{"formula": "CLu₂Re₂Si₂", "sg": "C2/m, #12", "xc": "DFT (r2SCAN)", "net magnetization [μB/atom]": 0.0}
{"formula": "Cu2MgThSe4", "sg": "P-3m1", "xc": "DFT (r2SCAN)", "net magnetization [μB/atom]": 0.0}
{"formula": "HgNa₆O₃", "sg": "R-3m, #166", "xc": "DFT (r2SCAN)", "net magnetization [μB/atom]": 0.0}
{"formula": "lithium metaborate dihydrate", "sg": "I-4, #82", "xc": "r²SCAN+rVV10", "net magnetization [μB/atom]": 0.0}
{"formula": "Fe2O3", "sg": "P-31c", "measured": "Fe2O3 (γ): saturation moment per atom = 0.46 μB", "xc": "r²SCAN+U", "net magnetization [μB/atom]": 0.0}
{"formula": "FeCo2Pd", "sg": "I-4", "xc": "DFT (r2SCAN)", "net magnetization [μB/atom]": 1.8}
{"formula": "quartz-type boron phosphate", "sg": "P3₂21, #154", "xc": "DFT-PBE", "net magnetization [μB/atom]": 0.0}
{"formula": "LiPd₇", "sg": "Fm-3m, #225", "xc": "DFT (r2SCAN)", "remark": "the magnetic order is undecided", "net magnetization [μB/atom]": 0.2}